With r2SCAN+rVV10, we obtain for Hg2InCl in Cmcm a volume-normalised absorption cross-section of a small spherical particle in water over 400–700 nm of 10 μm²/μm³ and a volume-normalised absorption cross-section of a small spherical particle in water over 700–1350 nm of 4.7 μm²/μm³.

With r²SCAN, we obtain for Ca₂In₃Ga in Pmm2, orthorhombic a volume-normalised absorption cross-section of a small spherical particle in water over 400–700 nm of 22 μm²/μm³ and a volume-normalised absorption cross-section of a small spherical particle in water over 700–1350 nm of 4.7 μm²/μm³.